formula & symmetry & method & result \\
\hline
AlGa$_4$Sb$_6$Tl & P3m1, trigonal & LDA & elastic stiffness c44 25.45 GPa; Poisson's ratio (Hill) 0.274; polycrystalline longitudinal elastic wave velocity v$_l$ 3.896 km s⁻¹; v$_t$ (polycrystal) 2.175 km s⁻¹; Θ$_D$ (elastic) 234.2 K \\
MgSe$_3$Ti$_2$ & P6$_3$/mmc, hexagonal & r2SCAN & bulk elastic modulus 72 GPa \\